{"compound": "UBa2Na2O2S4", "space_group": "P-1", "method": "r²SCAN", "stiffness coefficient c45 [GPa]": -3.7, "stiffness coefficient c46 [GPa]": 3.6, "stiffness coefficient c56 [GPa]": -3.0}
{"compound": "Pd7MgSb2", "space_group": "I4/mmm", "method": "r²SCAN", "electric field gradient (EFG) Vzz at magnesium nuclei [×10²¹ V/m²]": -0.08, "EFG asymmetry parameter η at the Mg site": 0.00, "modulus of the magnesium nuclear quadrupole coupling e²Qq/h [MHz]": 0.370, "maximum magnesium nuclear quadrupole resonance (NQR) frequency [MHz]": 0.111, "electric field gradient (EFG) Vzz at antimony nuclei [×10²¹ V/m²]": -7.94, "EFG asymmetry parameter η at the Sb site": 0.00}
{"compound": "GaP0.25As0.75", "space_group": "P6_3mc", "system": "chemically disordered alloy", "method": "r²SCAN", "mixing enthalpy ΔH_mix [meV atom⁻¹]": 4.5, "mixing enthalpy interaction parameter [eV per shared site]": 0.048, "density [g/cc]": 5.02, "relative excess volume V^E/V_Vegard [%]": -0.1}
{"compound": "PbO", "space_group": "P6_3mc", "experiment": "PbO (phase not stated): density = 9.53 g/cm³", "method": "r2SCAN+rVV10", "unit-cell parameter a [Å]": 3.994, "c-axis lattice parameter [Å]": 12.15, "density [g/cc]": 8.832, "mean nearest-neighbour distance [Å]": 2.251}
{"compound": "PbCa2Cs3F9", "space_group": "P-3m1", "method": "r²SCAN", "effective mass of holes in the a–b plane [m0]": 15, "m*h,∥c [m0]": 45}
{"compound": "RhCoY2", "space_group": "P4/mmm", "method": "r2SCAN+SOC", "MCA constant [MJ/m³]": -0.25, "magneto-crystalline anisotropy energy E_MCA [meV per magnetic atom]": -0.12}
{"compound": "Rb2MoO6Se", "space_group": "Pnma", "method": "r²SCAN", "m*_DOS (electrons) [m0]": 3.4, "effective conduction band density of states (300 K) [cm⁻³]": 1.6e+20, "energy difference between the first and second conduction bands [eV]": 0.00, "effective hole mass [m0]": 22, "hole density-of-states effective mass [m0]": 22, "valence band effective density of states Nv at 300 K [cm⁻³]": 2.5e+21}
{"compound": "Cd2Ge2P3As", "space_group": "C2", "method": "HSE06", "density [g/cc]": 4.827, "mean nearest-neighbour distance [Å]": 2.404, "unit-cell parameter a [Å]": 12.36, "unit cell dimension b [Å]": 5.795, "c-axis lattice parameter [Å]": 5.835, "β (conventional cell) [degrees]": 117.7}